Calculated properties

Within PBEsol, Ca2MgCuSb4 (P-4m2) (wavelength: 633, thickness: 10) is found to have a minimum principal-axis plasma energy ħω_p,min of 1.49 eV, an intermediate principal plasma energy normalized to the largest of 1, a 633 nm reflectivity of 40 %, a LSPR quality factor −ε′/ε″ (λ = 633 nm) of 0.00, a L* of 66 and an a* value of 9.
Y3CuC4 (Immm) (wavelength: 633, thickness: 10) was studied in PBE, where its minimum principal-axis plasma energy ħω_p,min equals 2.18 eV, its lowest plasmon energy ħω_pl equals 14.66 eV, its width of the transparency window above the lowest plasmon equals 0.26 eV, its 633 nm reflectivity equals 42 %, its LSPR quality factor −ε′/ε″ (λ = 633 nm) equals 0.00 and its L* equals 68.
Within PBE, CaPt2Ga2 (I4/mmm) (wavelength: 633, thickness: 10) is found to have a minimum principal-axis plasma energy ħω_p,min of 4.60 eV, a 633 nm reflectivity of 71 %, a LSPR quality factor −ε′/ε″ (λ = 633 nm) of 1.19, a L* of 81, an a* value of 8 and a b* of 12.
LiCuSb (F-43m) (wavelength: 555, thickness: 10) was studied in PBEsol, where its minimum principal-axis plasma energy ħω_p,min equals 6.70 eV, its intermediate principal plasma energy normalized to the largest equals 1, its width of the transparency window above the lowest plasmon equals 0.47 eV, its 555 nm reflectivity equals 63 %, its LSPR quality factor −ε′/ε″ (λ = 555 nm) equals 1.83 and its L* equals 79.
Within PBEsol, Li2BaPt3P3 (P-6m2) (wavelength: 532, thickness: 10) is found to have a minimum principal-axis plasma energy ħω_p,min of 3.88 eV, an intermediate principal plasma energy normalized to the largest of 1, a 532 nm reflectivity of 48 %, a LSPR quality factor −ε′/ε″ (λ = 532 nm) of 0.20, a L* of 78 and an a* value of 5.
Within r2SCAN+rVV10, Na8PdBi7Sb2 (Pmma) (wavelength: 633, thickness: 10) is found to have a minimum principal-axis plasma energy ħω_p,min of 1.31 eV, an intermediate principal plasma energy normalized to the largest of 0.86, a width of the transparency window above the lowest plasmon of 0.00 eV, a 633 nm reflectivity of 59 %, a LSPR quality factor −ε′/ε″ (λ = 633 nm) of 0.95 and a L* of 83.
NaGa4 (I4/mmm) (wavelength: 221, thickness: 10) was studied in r2SCAN, where its minimum principal-axis plasma energy ħω_p,min equals 2.91 eV, its intermediate principal plasma energy normalized to the largest equals 1, its 221 nm reflectivity equals 73 %, its LSPR quality factor −ε′/ε″ (λ = 221 nm) equals 1.94, its L* equals 82 and its a* value equals 1.
Within r2SCAN+rVV10, NaTe3 (Cmcm) is found to have a minimum principal-axis plasma energy ħω_p,min of 0.70 eV, a solar absorptance of a flat surface of 31 %, a LSPR quality factor −ε′/ε″ (λ = 633 nm) of 10.19 and a 633 nm reflectivity of 68 %.
Within r2SCAN+rVV10, BiScSe2 (R-3m) (wavelength: 633, thickness: 10) is found to have a minimum principal-axis plasma energy ħω_p,min of 0.72 eV, a width of the transparency window above the lowest plasmon of 0.00 eV, a 633 nm reflectivity of 37 %, a LSPR quality factor −ε′/ε″ (λ = 633 nm) of 0.00, a L* of 68 and an a* value of 3.
LiIrO3 (R3c) was studied in r2SCAN, where its minimum principal-axis plasma energy ħω_p,min equals 2.92 eV, its solar absorptance of a flat surface equals 48 %, its visible light transmittance of a film 200 nm thick equals 12 %, its 633 nm reflectivity equals 25 %, its LSPR quality factor −ε′/ε″ (λ = 633 nm) equals 0.31 and its polarised reflectance contrast ΔR at 633 nm equals 21 points.
Within r2SCAN+rVV10, LiInI (C2/m) is found to have a minimum principal-axis plasma energy ħω_p,min of 0.04 eV, a solar absorptance of a flat surface of 36 %, a LSPR quality factor −ε′/ε″ (λ = 633 nm) of 1.51, a 633 nm reflectivity of 66 %, a polarised reflectance contrast ΔR at 633 nm of 64 points and a visible light transmittance of a film 10 nm thick of 81 %.
Within r2SCAN, SrCuGe (P-6m2) is found to have a minimum principal-axis plasma energy ħω_p,min of 2.16 eV, a solar absorptance of a flat surface of 43 %, a LSPR quality factor −ε′/ε″ (λ = 555 nm) of 0.50, a 555 nm reflectivity of 67 % and a polarised reflectance contrast ΔR at 555 nm of 39 points.
Ca2BrF2 (P4/nmm) was studied in r2SCAN, where its minimum principal-axis plasma energy ħω_p,min equals 0.00 eV, its solar absorptance of a flat surface equals 71 %, its LSPR quality factor −ε′/ε″ (λ = 1550 nm) equals 4.59, its 1550 nm reflectivity equals 64 % and its polarised reflectance contrast ΔR at 1550 nm equals 81 points.
LuHfN2 (I41/amd) was studied in r2SCAN, where its minimum principal-axis plasma energy ħω_p,min equals 6.38 eV, its solar absorptance of a flat surface equals 26 %, its LSPR quality factor −ε′/ε″ (λ = 633 nm) equals 4.72, its 633 nm reflectivity equals 87 %, its polarised reflectance contrast ΔR at 633 nm equals 10 points and its intermediate principal plasma energy normalized to the largest equals 1.
Within r2SCAN, LiMg4Au5Ge5 (Imm2) is found to have a minimum principal-axis plasma energy ħω_p,min of 5.83 eV, a solar absorptance of a flat surface of 32 %, a LSPR quality factor −ε′/ε″ (λ = 633 nm) of 1.79, a 633 nm reflectivity of 76 %, a visible light transmittance of a film 10 nm thick of 63 % and a polarised reflectance contrast ΔR at 633 nm of 1 points.
Ba3ThB24 (Im-3m) was studied in r2SCAN, where its minimum principal-axis plasma energy ħω_p,min equals 4.26 eV, its solar absorptance of a flat surface equals 63 %, its LSPR quality factor −ε′/ε″ (λ = 800 nm) equals 0.00, its 800 nm reflectivity equals 12 %, its visible light transmittance of a film 10 nm thick equals 59 % and its polarised reflectance contrast ΔR at 800 nm equals 0 points.
Within PBEsol, Li2Hg2Al (I4mm) (wavelength: 350, thickness: 10) is found to have a minimum principal-axis plasma energy ħω_p,min of 6.52 eV, an intermediate principal plasma energy normalized to the largest of 1, a 350 nm reflectivity of 72 %, a LSPR quality factor −ε′/ε″ (λ = 350 nm) of 1.57, a L* of 93 and an a* value of -2.
Li2Sb (Pmmn) was studied in r2SCAN, where its minimum principal-axis plasma energy ħω_p,min equals 0.78 eV, its solar absorptance of a flat surface equals 55 %, its LSPR quality factor −ε′/ε″ (λ = 555 nm) equals 0.00, its 555 nm reflectivity equals 47 % and its polarised reflectance contrast ΔR at 555 nm equals 70 points.
Within PBE, PdSn (Pm-3m) (wavelength: 633, thickness: 10) is found to have a minimum principal-axis plasma energy ħω_p,min of 7.11 eV, a 633 nm reflectivity of 69 %, a LSPR quality factor −ε′/ε″ (λ = 633 nm) of 0.98, a L* of 81, an a* value of 6 and a b* of 10.
SrCu2Zn (R-3m) (wavelength: 633, thickness: 10) was studied in PBEsol, where its minimum principal-axis plasma energy ħω_p,min equals 3.93 eV, its 633 nm reflectivity equals 72 %, its LSPR quality factor −ε′/ε″ (λ = 633 nm) equals 1.84, its L* equals 84, its a* value equals 5 and its b* equals 7.
Within PBEsol, Ti2Ag2Al (I4/mmm) (wavelength: 300, thickness: 10) is found to have a minimum principal-axis plasma energy ħω_p,min of 2.97 eV, an intermediate principal plasma energy normalized to the largest of 1, a 300 nm reflectivity of 44 %, a LSPR quality factor −ε′/ε″ (λ = 300 nm) of 0.10, a L* of 81 and an a* value of -1.
Within PBEsol, TiWO4 (C2/m) (wavelength: 633, thickness: 200) is found to have a minimum principal-axis plasma energy ħω_p,min of 1.73 eV, a 633 nm reflectivity of 12 %, a LSPR quality factor −ε′/ε″ (λ = 633 nm) of 0.00, a L* of 45, an a* value of 1 and a b* of -11.
InZrS2 (R-3m) was studied in r2SCAN, where its minimum principal-axis plasma energy ħω_p,min equals 1.32 eV, its solar absorptance of a flat surface equals 54 %, its LSPR quality factor −ε′/ε″ (λ = 633 nm) equals 0.00, its 633 nm reflectivity equals 16 %, its visible light transmittance of a film 10 nm thick equals 63 % and its polarised reflectance contrast ΔR at 633 nm equals 21 points.
Within r2SCAN, CaNiGeH (P4/nmm) (wavelength: 633, thickness: 10) is found to have a minimum principal-axis plasma energy ħω_p,min of 1.32 eV, a 633 nm reflectivity of 50 %, a LSPR quality factor −ε′/ε″ (λ = 633 nm) of 0.23, a L* of 71, an a* value of 7 and a b* of 12.